A neutral Zn-on-Cd antisite (4-fold site) in Cd3ZnSn2O8 (Imm2) (28-atom cell, from the pure elements) was studied in HSE06 (remark: doubtful: it includes the strain energy of another functional's geometry), where its defect formation energy equals -0.5 eV.

Within r²SCAN, a neutral vacant Mo site (VMo) in Mo$_{5}$Ge$_{3}$ (I4/mcm) (site 4b at 0 0.5 0.25, Mo-rich) is found to have a defect formation energy of 0.6 eV.

Within MS1, a neutral Li interstitial in MgCd2Te3 (P3m1) (36-atom cell, from the pure elements) (remark: doubtful: it includes the strain energy of another functional's geometry) is found to have a defect formation energy of 0.4 eV.

A neutral vacant N site (VN) in CuAu-ordered AlGaN$_{2}$ (N-rich) was studied in r²SCAN, where its defect formation energy equals 5.1 eV.

A neutral Mn-on-Ru antisite (MnRu) in Ru$_{2}$MnAs (P4/mmm) (32-atom cell, from the pure elements) was studied in r²SCAN+rVV10 (remark: doubtful: it includes the strain energy of another functional's geometry), where its defect formation energy equals 0.8 eV.

A neutral vacant O site (VO) in Sn$_{2}$CaO$_{5}$ (P$\bar{1}$) (site 2i at 0.3 0.37 0.65, O-rich) was studied in r²SCAN, where its defect formation energy equals 3.6 eV.

A neutral Ta-on-Zn antisite (TaZn) (next to 12 Zn) in Zn$_{7}$Ta (Fm$\bar{3}$m) (32-atom cell, Ta-rich) was studied in r²SCAN+rVV10 (remark: doubtful), where its defect formation energy equals -0.4 eV.

A neutral vacant Ga site (VGa) (site 3 of 3) in Ga$_{3}$In$_{4}$PAs$_{6}$ (P1) (28-atom cell, from the pure elements) was studied in HSE06 (remark: doubtful: it includes the strain energy of another functional's geometry), where its defect formation energy equals 4.3 eV.

A neutral N interstitial ($\mathrm{N_{i}}$) in Zr$_{3}$MgN (Cmcm) (30-atom cell, from the pure elements) was studied in r²SCAN, where its defect formation energy equals -3.0 eV.

Within r²SCAN, a neutral N vacancy in HfZr3CN3 (Pm-3m) (32-atom cell, from the pure elements) is found to have a defect formation energy of 3.8 eV.

A neutral Rh-on-Pt antisite (site 5 of 5) in WRhPt14 (P4/mmm) (32-atom cell, from the pure elements) was studied in r²SCAN, where its defect formation energy equals 0.0 eV.

Within PBEsol+D3(BJ), a neutral B vacancy (site 3 of 3) in Ga2AlB3As6 (Cm) (48-atom cell, from the pure elements) (remark: doubtful: it includes the strain energy of another functional's geometry) is found to have a defect formation energy of 1.4 eV.

Within MS2, a neutral Nb-on-Ru antisite (NbRu) in RuMoNb$_{2}$ (P4/mmm) (32-atom cell, from the pure elements) (remark: doubtful: it includes the strain energy of another functional's geometry) is found to have a defect formation energy of 0.5 eV.

A neutral vacant W site (VW) (3-fold site) in W$_{2}$NbTaC$_{3}$ (R3m) (28-atom cell, from the pure elements) was studied in r²SCAN+SOC (remark: doubtful: it includes the strain energy of another functional's geometry), where its defect formation energy equals 1.9 eV.

Within HSE06, a neutral interstitial H atom ($\mathrm{H_{i}}$) in InZrHf$_{2}$C (P4/mmm) (30-atom cell, from the pure elements) (remark: doubtful: it includes the strain energy of another functional's geometry) is found to have a defect formation energy of -0.2 eV.

A neutral In-on-Sc antisite (InSc) (site 1 of 3) in InSc$_{6}$YN$_{8}$ (C2/m) (32-atom cell, from the pure elements) was studied in r²SCAN, where its defect formation energy equals 4.5 eV.